Calculated properties

Compound & Space group & System & Functional & Remark & Result \\
\hline
ErPtSn & P-62m, hexagonal & - & r²SCAN & - & plasma energy 3.1 eV; root mean square Fermi speed 0.51 ×10⁶ m/s; states of both spins at Fermi level 0.29 per eV per atom; electron phonon coupling lambda 0.22; transport electron phonon coupling 0.25; phonon energy below which half of the transport coupling lies 9.8 meV \\
CoPt3O8 & R-3m, rhombohedral & temperature: 300 K & r2SCAN+rVV10 & - & frequency below which heat is carried in 100 nm grains (50%) 116 cm-1; frequency below which heat is carried in 100 nm grains (90%) 229 cm-1 \\
LiTlS & P4/nmm, tetragonal & interstitial S (S_i), growth conditions giving the lowest defect formation energy & r2SCAN+rVV10 with HSE06 band edges & further charges may be stable & formation energy with Fermi level in mid gap 0.78 eV \\
KBi3O4Br2 & Amm2, orthorhombic & - & r²SCAN & - & bulk over shear modulus 1.85; longitudinal sound speed 3.24 km/s; transverse sound speed 1.81 km/s; mean sound speed 2.02 km/s; Debye temperature 219 K; minimum lattice thermal conductivity 0.50 W/(m K) \\
Ti2O(PO4)2 & P-1, triclinic & free holes & r2SCAN + spin-orbit coupling & The holes are so heavy that they may hop rather than move in bands, which the calculation assumes & highest power factor over relaxation time (300 K) 3.6 ×10¹⁰ W/(m K² s); highest power factor over relaxation time (600 K) 3.4 ×10¹⁰ W/(m K² s); highest power factor over relaxation time (900 K) 4.8 ×10¹⁰ W/(m K² s) \\
Cs2PtBi2 & Cmcm, orthorhombic & in the Cs2PtSb2 lattice & LC-ωPBE & - & computed band gap 4.9 eV \\
CdMn2Br6 & P-31m, trigonal & - & r2SCAN+U+rVV10 & - & electron mass (in the ab plane) 0.41 m_e; electron mass (along c) 0.54 m_e \\
LaClF2 & Cmcm, orthorhombic & - & r²SCAN & - & energy above hull 4 meV/atom; cohesive energy 5.68 eV/atom; density 4.73 g/cm³ \\
Tl3Cr2SbSe6 & C2/m & - & r2SCAN+rVV10 & - & site moments (Cr) 2.98 μB \\
Sn & Fm-3m & - & r²SCAN & - & elastic constant (C11) 51.7 GPa; elastic constant (C12) 52.2 GPa; elastic constant (C44) 15.2 GPa \\
InAlPAs & P-4m2, tetragonal & - & DFT-LDA & - & formation energy -0.4 eV per atom \\
BaMg2Sb2 & P-3m1, trigonal & - & HSE & - & computed least direct gap 2.15 eV; computed band gap with spin-orbit coupling 1.14 eV; computed least direct gap with spin-orbit coupling 1.92 eV \\